Simulation summary

| crystal | symmetry | case | method | result | measured |
|---|---|---|---|---|---|
| In<sub>4</sub>P<sub>3</sub>Bi | P-43m | - | PET-OMAD-S (machine-learned potential) | lowest optical phonon at the zone centre (negative if imaginary) 42.66 cm⁻¹; mean linear thermal expansion coefficient at 300 K 5.810 10⁻⁶/K; mean Grüneisen parameter at 300 K 0.686; heat capacity at constant pressure at 300 K 186.64 J/(mol K); entropy at 298.15 K 297.36 J/(mol K) | - |
| CsCl-type LiHg | Pm-3m | - | PBE | mean linear thermal expansion coefficient at 300 K 41.94 10⁻⁶/K; mean Grüneisen parameter at 300 K 1.899; heat capacity at constant pressure at 300 K 50.46 J/(mol K); entropy at 298.15 K 84.02 J/(mol K) | - |
| InAl3P4 | I-42m | - | PET-OMAD-S (machine-learned potential) | lowest optical phonon at the zone centre (negative if imaginary) 95.13 cm⁻¹; mean linear thermal expansion coefficient at 300 K 2.800 10⁻⁶/K; mean Grüneisen parameter at 300 K 0.401; heat capacity at constant pressure at 300 K 170.08 J/(mol K); entropy at 298.15 K 196.96 J/(mol K) | - |
| K<sub>2</sub>Te | Pnma | - | a learned potential, quasi-harmonic to first order, at constant pressure, on a structure that the potential relaxed and DFT didn't | heat capacity at constant pressure at 300 K by a learned potential 76.8 J/(mol K) | - |
| K<sub>2</sub>PdSe<sub>4</sub> | C2/m | element: K | a learned potential, harmonic, on a structure that the potential relaxed and DFT didn't | ratio of the lowest phonon gap's upper edge to its lower (1 if there is no gap) by a learned potential 1.15; zero-point energy by a learned potential 24.6 meV per atom; vibrational entropy at 298 K by a learned potential 286.3 J/(mol K); mean frequency of K's vibrations by a learned potential 109 cm⁻¹; root-mean-square displacement of K along one axis at 298 K by a learned potential 0.177 Å | - |
| chalcopyrite ZnSnSb<sub>2</sub> | - | element: Sb | a learned potential, harmonic, on a structure that the potential relaxed and DFT didn't | ratio of the lowest phonon gap's upper edge to its lower (1 if there is no gap) by a learned potential 1; zero-point energy by a learned potential 24.4 meV per atom; vibrational entropy at 298 K by a learned potential 163.2 J/(mol K); mean frequency of Sb's vibrations by a learned potential 125 cm⁻¹; root-mean-square displacement of Sb along one axis at 298 K by a learned potential 0.108 Å | - |
| rock-salt PbS | - | - | PET-OMAD-S (machine-learned potential) | mean linear thermal expansion coefficient at 300 K 22.40 10⁻⁶/K; mean Grüneisen parameter at 300 K 2.288; heat capacity at constant pressure at 300 K 50.68 J/(mol K); entropy at 298.15 K 92.32 J/(mol K) | linear thermal expansion coefficient = 19 10⁻⁶/K (galena, 300 K), Grüneisen parameter = 2 (NaCl type), heat capacity = 49.4 J/(mol K), standard entropy = 91.3 J/(mol K) (cubic, 298 K) |
| CaPb<sub>3</sub>S<sub>4</sub> | Pm-3m | - | PBEsol | mean linear thermal expansion coefficient at 300 K 16.81 10⁻⁶/K; mean Grüneisen parameter at 300 K 1.935; heat capacity at constant pressure at 300 K 197.36 J/(mol K); entropy at 298.15 K 324.80 J/(mol K) | - |
| Cd<sub>2</sub>STe | P3m1 | - | PBEsol | lowest optical phonon at the zone centre (negative if imaginary) 29.90 cm⁻¹; mean linear thermal expansion coefficient at 300 K 4.448 10⁻⁶/K; thermal expansion coefficient across the c axis at 300 K 6.537 10⁻⁶/K; thermal expansion coefficient along the c axis at 300 K 0.269 10⁻⁶/K; mean Grüneisen parameter at 300 K 0.477; heat capacity at constant pressure at 300 K 95.64 J/(mol K) | - |
| CaPdHg2In2 | Pmma | - | a learned potential, quasi-harmonic to first order, at constant pressure, on a structure that the potential relaxed and DFT didn't | heat capacity at constant pressure at 300 K by a learned potential 151.8 J/(mol K) | - |
| SrCaTl14 | P4mm | - | PBEsol, quasi-harmonic to first order, at constant pressure, with the electrons' part, if any | heat capacity at constant pressure at 300 K by PBEsol 427 J/(mol K) | - |
| Li<sub>4</sub>TcO<sub>5</sub> | I4/m | - | PBEsol, harmonic, at constant volume | harmonic heat capacity at 298 K by PBEsol 187 J/(mol K) | - |
| Ba2CoMoO6 | Fm-3m | - | harmonic phonons (r2SCAN+U, with PBE+U's Born charges) | vibrational entropy at 298 K by r2SCAN+U 231 J/(mol K); lowest phonon among the waves that double the cell (negative if imaginary) by r2SCAN+U 81 cm⁻¹; ratio of the lowest phonon gap's upper edge to its lower (1 if there is no gap) by r2SCAN+U 1.08; highest phonon at Γ without the LO shift by r2SCAN+U 773 cm⁻¹; most imaginary phonon (negative, or 0 if there is none) by r2SCAN+U 0 cm⁻¹; lowest optical phonon at Γ (negative if imaginary) by r2SCAN+U 120 cm⁻¹ | - |
| Y2IClO6 | P21212 | element: I | a learned potential, harmonic, at constant volume, on a structure that the potential relaxed and DFT didn't | harmonic heat capacity at 298 K by a learned potential 189 J/(mol K) | - |
| NaMnFeAs2 | P42/mmc | element: Na | a learned potential, harmonic, at constant volume, on a structure that the potential relaxed and DFT didn't | harmonic heat capacity at 298 K by a learned potential 117.5 J/(mol K) | - |
| NiOs<sub>3</sub>Al<sub>4</sub> | Im-3m | - | PBEsol | mean linear thermal expansion coefficient at 300 K 7.726 10⁻⁶/K; mean Grüneisen parameter at 300 K 1.886; heat capacity at constant pressure at 300 K 183.28 J/(mol K); entropy at 298.15 K 215.52 J/(mol K) | - |
| Zr<sub>5</sub>Sn<sub>3</sub> | P6<sub>3</sub>/mcm | - | a learned potential, quasi-harmonic to first order, at constant pressure, on a structure that the potential relaxed and DFT didn't | heat capacity at constant pressure at 300 K by a learned potential 192.0 J/(mol K) | - |
| K2NiF4-type Rb2MgF4 | I4/mmm | - | PBEsol, harmonic, at constant volume | harmonic heat capacity at 298 K by PBEsol 157.5 J/(mol K) | - |
| LaReH<sub>9</sub> | P-6m2 | element: H | r2SCAN, harmonic, at constant volume | harmonic heat capacity at 298 K by r2SCAN 103 J/(mol K) | - |
| Cd<sub>2</sub>SeS | Cm | - | PBEsol | mean linear thermal expansion coefficient at 300 K 2.965 10⁻⁶/K; mean Grüneisen parameter at 300 K 0.339; heat capacity at constant pressure at 300 K 94.60 J/(mol K); entropy at 298.15 K 159.96 J/(mol K) | - |
| LiPdH<sub>2</sub> | P4/mmm | - | PET-MAD, harmonic (on a structure that the potential relaxed and DFT didn't) | ratio of the lowest phonon gap's upper edge to its lower (1 if there is no gap) by a learned potential 1.89; zero-point energy by a learned potential 102.4 meV per atom; vibrational entropy at 298 K by a learned potential 70.8 J/(mol K); harmonic heat capacity at 298 K by a learned potential 64.8 J/(mol K) | - |
| La<sub>4</sub>AlSe<sub>3</sub> | Pm-3m | - | a learned potential, quasi-harmonic to first order, at constant pressure, on a structure that the potential relaxed and DFT didn't | heat capacity at constant pressure at 300 K by a learned potential 193.6 J/(mol K) | - |
| Cs<sub>3</sub>RbBr<sub>4</sub> | Pm-3m | - | PBE | mean linear thermal expansion coefficient at 300 K 45.17 10⁻⁶/K; mean Grüneisen parameter at 300 K 1.728; heat capacity at constant pressure at 300 K 212.16 J/(mol K); entropy at 298.15 K 477.12 J/(mol K) | - |
| antiperovskite Ca<sub>3</sub>NGe | - | - | PBEsol | lowest optical phonon at the zone centre (negative if imaginary) 117.2 cm⁻¹; mean linear thermal expansion coefficient at 300 K 12.38 10⁻⁶/K; mean Grüneisen parameter at 300 K 1.245; heat capacity at constant pressure at 300 K 117.75 J/(mol K); entropy at 298.15 K 159.10 J/(mol K) | - |